Simulation summary

r2SCAN+rVV10 run on Tl2ZnI4 (P21) finished: energy above hull (E_hull) = 1 meV atom⁻¹, energy of cohesion = 2.45 eV per atom, calculated density = 6.02 g/cm³, formation energy with SOC = -0.653 eV per atom
DFT (r2SCAN) run on ZrMn2CP (Cmcm) finished: net spin moment = 0.0 Bohr magnetons per atom
DFT (r2SCAN) run on SrNbWTe5 (Pm) finished: calculated density = 6.75 g/cm³, energy relative to the most stable decomposition products = 81 meV atom⁻¹, energy of cohesion = 4.12 eV per atom, electronic density of states at the Fermi level N(EF) = 0.24 per eV per atom
MACE-MPA-0 (machine-learned potential) run on Pd2AgGe (P4/mmm, tetragonal) finished: formation energy = -0.2 eV per atom
r2SCAN+rVV10 run on In2Sn2Bi3 (Cmmm, orthorhombic) finished: hyperbolic spectral bandwidth Δ(ħω) = 0.00 eV, avg. Im ε_inter for λ from 800 to 2500 nm = 67
r2SCAN+rVV10 run on a-Se-Ge-Te (24 at.% Ge and 11 at.% Te, balance Se) (remark: a learned potential made the glass) finished: ⟨Z*⟩ of Ge = 2.38 e, ⟨Z*⟩ of Se = -0.97 e, ⟨Z*⟩ of Te = 0.60 e
DFT (r2SCAN) run on FeIr (Cm, monoclinic) finished: logarithmic volume derivative of the magnetic moment = 0.90, bulk modulus (K) = 232 GPa
r2SCAN+rVV10 run on a-Se-Ge-Sb-Te (25 at.% Ge, 14 at.% Sb and 6 at.% Te, balance Se) (remark: a learned potential made the glass) finished: harmonic phonon specific heat at 500 K = 0.284 J/(g K), harmonic phonon specific heat at 600 K = 0.286 J/(g K)
DFT (r2SCAN) run on Al-Y-Ni amorphous alloy (6.4 at.% Y and 5.6 at.% Ni, balance Al) (remark: a learned potential made the glass) finished: harmonic phonon specific heat at 100 K = 0.382 J/(g K), harmonic phonon specific heat at 150 K = 0.532 J/(g K), harmonic phonon specific heat at 200 K = 0.614 J/(g K), harmonic phonon specific heat at 250 K = 0.660 J/(g K), harmonic phonon specific heat at 300 K = 0.688 J/(g K), harmonic phonon specific heat at 400 K = 0.719 J/(g K)
DD-r2SCANH run on rock-salt NaCl (Fm-3m, cubic), structure relaxed at the r²SCAN level finished: calculated minimum direct band gap = 8.90 eV [lab value: band gap 8.6 eV (NaCl structure)]
r2SCAN, with independent particles run on W3Mo4 (I4/mmm) finished: imaginary refractive index k of the film at 193 nm = 3.37, 193 nm refractive index (RI) of the film = 1.16, thickness for OD 3 at 193 nm = 32 nm
DFT (r2SCAN) run on Ta3Fe (P4/mmm, tetragonal) finished: hyperbolic spectral bandwidth Δ(ħω) = 0.00 eV, avg. Im ε_inter for λ from 800 to 2500 nm = 49